Q: What does r²SCAN give for Th4Mn2Ni8Be3Si3As4N4 (I4/mmm)?
A: The volume of the conventional unit cell (Z = 2) is 816.5 Å³.

Q: What does r²SCAN give for C3 Fe1 Ta3 (P4/nmm)?
A: The cell volume (14 atoms) is 158.3 Å³ and the volume per atom is 11.31 Å³.

Q: What does r²SCAN give for Mg2CdS3 (Cc)?
A: The unit-cell volume (24 atoms) is 564.6 Å³.

Q: What does PET-OMAD-S (machine-learned potential) give for 4H-BaRuO3 (P63/mmc)?
A: The volume of the conventional unit cell is 264.8 Å³ and the number of formula units Z is 4.

Q: What does r2SCAN+U+rVV10 give for Cl9 Cs3 Mo2 (R3m)?
A: The unit cell volume (hexagonal axes, Z = 3) is 1221 Å³ and the volume per atom is 29.06 Å³.

Task: estimate the PET-OMat-S (machine-learned potential) result for Ge1 Si1 Ta2 Zr2 (Imma).
Answer: conventional cell volume 445.6 Å³ and number of formula units Z 4

Q: What does r2SCAN+D4 give for Cl2 O3 Sb2 Zn1 (R32)?
A: The volume of the conventional unit cell (hexagonal axes, Z = 3) is 467.8 Å³.

Q: What does PBEsol give for chalcopyrite silver thioaluminate (I-42d)?
A: The cell volume (Z = 4) is 330.8 Å³.